Calculated properties

MgZnMnO4 (Imma), at 300 K; r2SCAN+U; upper cut-off frequency enclosing 50% of the integrated spectral thermal conductivity κ(ω) for 100 nm grains: 111 cm⁻¹; upper cut-off frequency enclosing 90% of the integrated spectral thermal conductivity κ(ω) for 100 nm grains: 338 cm⁻¹